Simulation summary

Cd3SeSTe (space group C2221) | r2SCAN+D4 | unit cell volume: 702.0 Å³ | number of formula units Z: 4
Sr3Zn3Cd2InGa6 (space group C2) | PET-MAD-S 1.6 (machine-learned potential) | unit cell volume: 653.7 Å³ | number of formula units Z: 2
LaRuIn5 (space group P4/mmm) | HISS+SOC | unit cell volume (Z = 1): 166.8 Å³
BaVO3F (space group Pnma) | r2SCAN meta-GGA | unit cell volume: 405.1 Å³ | number of atoms in the cell: 24
PtTiTe3S (space group P3m1) | r2SCAN+D3(BJ) | unit cell volume (6 atoms): 149.3 Å³
Y2O2Te (space group I4/mmm) | SevenNet-l3i5+D3(BJ) (machine-learned potential) | unit cell volume (10 atoms): 189.2 Å³
Ga3AlP2As2 (space group Fmm2) | r2SCAN meta-GGA | unit cell volume: 687.9 Å³ | number of atoms in the cell: 32
Cs2BaPtO4 (space group I-4m2) | AM05 | unit cell volume: 324.2 Å³ | number of atoms in the cell: 16 | volume per atom: 20.26 Å³
xenotime-type LuPO4 | optB88-vdW | unit cell volume: 278.7 Å³ | number of atoms in the cell: 24 | volume per atom: 11.61 Å³
chalcopyrite AgFeSe2 (space group I-42d) | B3LYP | unit cell volume (16 atoms): 413.4 Å³
ZnGeN2 (space group R3m) | DFT (PBE) | unit cell volume (hexagonal axes, Z = 3): 143.7 Å³
GeC (space group P-6m2) | DFT (PBEsol) | unit cell volume: 48.86 Å³ | number of formula units Z: 2 | volume per atom: 12.21 Å³